Compound; Symmetry; Functional; Volume of the conventional unit cell (hexagonal axes, 12 atoms) [Å³]
rhombohedral PbSnTe2; R-3m, rhombohedral; GGA-PBE; 407.2